Calculated properties

| formula | space group | functional | self-trapped hole (STH) binding energy [eV] | separation between the STH level and the top of the valence band [eV] |
|---|---|---|---|---|
| CaO | P63/mmc | r²SCAN | 0.39 | 1.53 |
| Y3ScO6 | Ia-3 | r²SCAN | 0.49 | 1.47 |